Simulation summary

When C2H6Cl5SeTa (space group #36) is calculated with PET-OMat-S+D3(BJ) (machine-learned potential), the volume of the unit cell (Z = 4) is 1036 Å³.

We ran PBEsol on ordered Sn0.5Si0.5O2 (space group #4) and found that its unit cell volume (12 atoms) is 176.3 Å³ and its volume per atom is 14.69 Å³.